Simulation summary

Formula; Symmetry; Functional; Imaginary part of the interband dielectric function at 0.5 eV; Imaginary part of the interband dielectric function at 0.75 eV; Imaginary part of the interband dielectric function at 1 eV; Imaginary part of the interband dielectric function at 1.25 eV; Imaginary part of the interband dielectric function at 1.5 eV; Imaginary part of the interband dielectric function at 2 eV
BaSnBi; Cmcm; r2SCAN+rVV10; 47; 40; 29; 21; 25; 17